First-principles data

Crystal & Symmetry & Method & E$_{f}$ [eV/atom] & experiment \\
\hline
TlIBr & I4/mmm & r2SCAN+rVV10 & -0.62 & - \\
wurtzite CdSe & - & DFT (PBE) & -0.63 & formation enthalpy = -145.62 kJ/mol \\
PbCd$_{3}$S$_{4}$ & Pm & DFT (PBEsol) & -0.52 & - \\
MgAu2Sn & Pm & r2SCAN meta-GGA & -0.32 & - \\
Rb$_{2}$TiTeO$_{6}$ & R3 & r2SCAN meta-GGA & -2.10 & - \\
TlIn$_{4}$Cl$_{2}$Br$_{3}$ & C2/m & r2SCAN meta-GGA & -0.89 & - \\
Sc$_{6}$Ge$_{5}$ & Ibam & r2SCAN meta-GGA & -0.89 & - \\
RbErTe$_{4}$ & P4/nbm & r2SCAN+rVV10 & -1.09 & - \\